Computed values

Na4Mn2Sc3RhS10 (space group P3m1) / r2SCAN / maximum local magnetic moment 4.07 μB / magnetization 0.00 T / energy of the lowest non-ferromagnetic order relative to the ferromagnetic state -201 meV per magnetic atom
Sc3Co2Ge4 (space group C2/m) / r2SCAN / 46 component of the elastic stiffness tensor in Voigt notation 5.1 GPa